Calculated properties

r2SCAN+rVV10 predicts that TlRb$_{2}$CsBr$_{4}$ (P2/m, No. 10) has a Tl 6p orbital occupancy per atom of 0.8, a Br 4p orbital occupancy per atom of 5.7 and a bromine 4p band centre (filled states only, valence band top at zero) of -0.91 eV.
r2SCAN+rVV10 gives BiTl$_{3}$Po (P2$_{1}$/m, No. 11) a Tl 6s orbital occupancy per atom of 1.7, a DOS-weighted average of E − E$_{F}$ over occupied Tl 6s states of -5.98 eV, a Tl 6p orbital occupancy per atom of 1.3, a Bi 6s orbital occupancy per atom of 1.8, a DOS-weighted average of E − E$_{F}$ over occupied Bi 6s states of -11.03 eV and a Bi 6p orbital occupancy per atom of 3.1.
r2SCAN+U predicts that Mn$_{2}$Pb$_{2}$O$_{5}$ (Pnma, No. 62) has a Pb 6s orbital occupancy per atom of 1.8, a lead 6s band centre (filled states only, valence band top at zero) of -6.47 eV, a Pb 6p orbital occupancy per atom of 1.0, a lead 6p band centre (filled states only, valence band top at zero) of -3.56 eV, a Mn 3d orbital occupancy per atom of 4.9 and a manganese 3d band centre (filled states only, valence band top at zero) of -3.77 eV.
r²SCAN predicts that Th$_{2}$CeN$_{4}$ (Pbam, No. 55) has a Th 5f orbital occupancy per atom of 0.6, a thorium 5f band centre (filled states only, valence band top at zero) of -1.57 eV, a N 2p orbital occupancy per atom of 3.9 and a nitrogen 2p band centre (filled states only, valence band top at zero) of -1.81 eV.
r²SCAN predicts that Ti2Rh2Cu2InAl (P-4m2) has a Ti 3d orbital occupancy per atom of 2.8, a DOS-weighted average of E − E$_{F}$ over occupied Ti 3d states of -2.12 eV, a Rh 4d orbital occupancy per atom of 8.4, a DOS-weighted average of E − E$_{F}$ over occupied Rh 4d states of -2.93 eV, a Cu 3d orbital occupancy per atom of 9.7 and a DOS-weighted average of E − E$_{F}$ over occupied Cu 3d states of -3.46 eV.
r²SCAN gives GaAg$_{2}$PdSc$_{4}$ (R-3m, No. 166) a Ga 4s orbital occupancy per atom of 1.3, a DOS-weighted average of E − E$_{F}$ over occupied Ga 4s states of -6.51 eV, a Ga 4p orbital occupancy per atom of 2.9 and a DOS-weighted average of E − E$_{F}$ over occupied Ga 4p states of -2.23 eV.
r²SCAN predicts that NiCo$_{5}$Hf$_{6}$ (Immm, No. 71) has a Hf 5d orbital occupancy per atom of 3.2, a DOS-weighted average of E − E$_{F}$ over occupied Hf 5d states of -2.58 eV, a Co 3d orbital occupancy per atom of 7.8, a DOS-weighted average of E − E$_{F}$ over occupied Co 3d states of -2.47 eV, a Ni 3d orbital occupancy per atom of 8.8 and a DOS-weighted average of E − E$_{F}$ over occupied Ni 3d states of -2.38 eV.
r²SCAN predicts that RuYLa$_{2}$Sr (P4/mmm, No. 123) has a Ru 4d orbital occupancy per atom of 7.5 and a DOS-weighted average of E − E$_{F}$ over occupied Ru 4d states of -2.30 eV.